| formula | symmetry | functional | Sr-site bond distance averaged over the first neighbor shell [Å] |
|---|---|---|---|
| monoclinic CdZnSr4As4 | Cm | PBEsol | 3.174 |